Sc₂(SeO₃)₂(SeO₄) (#14), conduction-band electrons | HSE06 | S (300 K, doping 1e+18 cm⁻³) -700 uV/K | S (300 K, doping 1e+19 cm⁻³) -501 uV/K | S (300 K, doping 1e+20 cm⁻³) -305 uV/K | S (300 K, doping 1e+21 cm⁻³) -118 uV/K
Zn₅S₄Se (#160) | HSE06 | density 4.310 g/cm3 | mean distance to the closest neighbouring atom 2.358 Å | a-axis length 3.875 Å | lattice parameter c 47.48 Å | average nearest-neighbor distance at the 4-coordinate Zn site 2.374 Å
amorphous 63Nb₂O₅-37La₂O₃ (mol%) | r2SCAN+rVV10 (remark: a learned potential made the glass) | density 5.265 g/cm3 | Young's modulus (Y) 74.171 GPa | mean cation coordination number 6.333 | mean bond length ⟨d⟩ 2.207 Å | formation energy per atom -3.222 eV per atom
Sc2Zn4Al3 (Cmce) | r2SCAN | ħω_p (intraband, unscreened) 3.96 eV | minimum principal-axis bare plasma energy ħω_p,min 3.01 eV | lowest bulk plasmon energy 14.01 eV | −ε_1/ε_2 at 633 nm 0.20 | solar absorptance α_s (opaque) 36 % | visible light transmittance of a 10 nm film 21 %